Calculated properties

Task: estimate the r2SCAN+rVV10 result for Sr4SbPO (I4mm).
Answer: rms displacement at 298 K (O, c) 0.117 Å and rms displacement at 298 K (O, perpendicular to c) 0.083 Å

Task: estimate the DFT-r2SCAN result for AgIrTeO6 (P-31c).
Answer: rms displacement at 298 K (O, c) 0.106 Å and rms displacement at 298 K (O, perpendicular to c) 0.093 Å

Q: What does DFT-r2SCAN give for CaAg2 (Imma)?
A: The rms displacement at 298 K (Ca, a) is 0.128 Å, the rms displacement at 298 K (Ca, b) is 0.112 Å, the rms displacement at 298 K (Ca, c) is 0.125 Å, the rms displacement at 298 K (Ag, a) is 0.119 Å, the rms displacement at 298 K (Ag, b) is 0.148 Å and the rms displacement at 298 K (Ag, c) is 0.124 Å.

Task: estimate the DFT-r2SCAN result for CaScS2F (P4/nmm).
Answer: rms displacement at 298 K (Ca, c) 0.100 Å, rms displacement at 298 K (Ca, perpendicular to c) 0.085 Å, rms displacement at 298 K (Sc, c) 0.091 Å, rms displacement at 298 K (Sc, perpendicular to c) 0.093 Å, rms displacement at 298 K (S, c) 0.094 Å and rms displacement at 298 K (S, perpendicular to c) 0.091 Å

Q: What does r2SCAN+rVV10 give for AgCrP2S6 (silver chromium thiophosphate) (P2/c)?
A: The rms displacement at 298 K (P, a) is 0.111 Å, the rms displacement at 298 K (P, b) is 0.089 Å, the rms displacement at 298 K (P, c) is 0.089 Å, the rms displacement at 298 K (S, a) is 0.126 Å, the rms displacement at 298 K (S, b) is 0.105 Å and the rms displacement at 298 K (S, c) is 0.105 Å.

Task: estimate the DFT-r2SCAN result for Li2W2O7 (lithium ditungstate) (P-1).
Answer: rms displacement at 298 K (Li, a) 0.127 Å, rms displacement at 298 K (Li, b) 0.113 Å, rms displacement at 298 K (Li, c) 0.141 Å, rms displacement at 298 K (W, a) 0.075 Å, rms displacement at 298 K (W, b) 0.081 Å and rms displacement at 298 K (W, c) 0.092 Å

Task: estimate the r2SCAN+rVV10 result for CsHo2Ag3Te5 (cesium holmium silver telluride) (Cmcm).
Answer: rms displacement at 298 K (Cs, a) 0.144 Å, rms displacement at 298 K (Cs, b) 0.138 Å, rms displacement at 298 K (Cs, c) 0.138 Å, rms displacement at 298 K (Ag, a) 0.148 Å, rms displacement at 298 K (Ag, b) 0.145 Å and rms displacement at 298 K (Ag, c) 0.160 Å

Q: What does DFT-r2SCAN give for Mg3WN3 (magnesium tungsten nitride) (Cmcm)?
A: The rms displacement at 298 K (N, a) is 0.061 Å, the rms displacement at 298 K (N, b) is 0.063 Å and the rms displacement at 298 K (N, c) is 0.074 Å.